Simulation summary

r2SCAN+rVV10 predicts that RbTl2ClF2 [P2_1/m, No. 11] has a valence-band hole effective mass at an angle of 8° to c of 7.9 m_e and a hole mass transverse to that direction of 1.1 m_e.
r2SCAN+rVV10 predicts that C10H8I3N2Sb [P-1, No. 2] has a hole eff. mass (5° from [101]) of 1.7 m_e, a hole eff. mass (8° from [1−1−1]) of 4.9 m_e and a hole eff. mass (5° from [110]) of 31 m_e.
r2SCAN+U predicts that MoP2O7 [C2, No. 5] has a valence-band hole effective mass at an angle of 17° to c of 5.6 m_e, a hole effective mass at 17° from the a* axis of 7.3 m_e and a b-axis hole effective mass of 9.0 m_e.
r2SCAN+rVV10 predicts that copper antimony disulfide [Pnma, No. 62] has a hole eff. mass (a direction) of 1.3 m_e, a hole effective mass along the c axis of 1.3 m_e and a b-axis hole effective mass of 1.4 m_e.
r2SCAN+rVV10 predicts that C24H37AuCl4O10 [P-1] has a hole eff. mass (a direction) of 8.4 m_e.
r2SCAN gives CaMg5Se6 [C2/m] a hole effective mass at 8° from the a* axis of 0.79 m_e, a valence-band hole effective mass at an angle of 8° to c of 1.0 m_e and a b-axis hole effective mass of 1.1 m_e.
r2SCAN+rVV10 gives (NO2)2(S3O10) [Cc, No. 9] a hole effective mass along the c axis of 3.1 m_e and a b-axis hole effective mass of 6.2 m_e.
r2SCAN+U gives CaV5O7 [P2_1/m, No. 11] an effective hole mass mh parallel to [10−1] of 4.8 m_e and a b-axis hole effective mass of 39 m_e.
r2SCAN+rVV10 predicts that BaYSe2F [P4/mmm, No. 123] has a valence-band hole effective mass within the ab plane of 0.37 m_e and a hole effective mass along the c axis of 2.1 m_e.